Simulation summary

Ti3NH4 in R-3m by r²SCAN => density 4.38 g/cm³, energy above competing phases -5 meV/atom, cohesive energy 4.44 eV/atom, states at Fermi level 0.39 per eV per atom
NaAu2P in I41/amd by r²SCAN+rVV10 => density 8.84 g/cm³, cohesive energy 3.41 eV/atom
Na2HgO2 in I4/mmm by r²SCAN => density 6.06 g/cm³, cohesive energy 2.87 eV/atom
CaAuSb in F-43m by PBE => density 7.51 g/cm³, energy above competing phases -142 meV/atom, cohesive energy 3.37 eV/atom, states at Fermi level 0.03 per eV per atom